Simulation summary

Task: estimate the DFT-r2SCAN result for Nb4GaSnC2 (space group P-6m2).
Answer: unit cell volume 121.2 Å³ and number of formula units Z 1

Task: estimate the DFT-r2SCAN result for Ca2MgAsSb (space group #36).
Answer: unit cell volume 559.1 Å³ and number of atoms in the cell 20

Task: estimate the PET-OMat-S (machine-learned potential) result for LaCoSiP (space group P4/nmm).
Answer: unit cell volume 150.6 Å³ and number of formula units Z 2

Task: estimate the r2SCANh result for Sr15InGe16O48 (space group #42).
Answer: unit cell volume 3514 Å³ and number of formula units Z 4